According to DFT-PBEsol, lithium magnesium cobalt nitride (Li2MgCoN2) (No. 160) (remark: not the ground state; doubtful: it relaxed to a cell whose proportions differ from the given one's by over 8%) has a conventional cell volume (hexagonal axes, 18 atoms) of 167.4 Å³. According to DFT-HSE06, Hg2Mg5S4Se3 (R3m) has a volume of the unit cell (hexagonal axes, Z = 3) of 1055 Å³ and a volume per atom of 25.11 Å³. At the DFT-HSE06 level, NaCl-type indium monotelluride shows a cell volume of 240.9 Å³, a number of formula units Z of 4 and a volume per atom of 30.11 Å³. According to DFT-r2SCAN, potassium strontium arsenide (KSrAs) (No. 129) has a unit cell volume (6 atoms) of 228.7 Å³.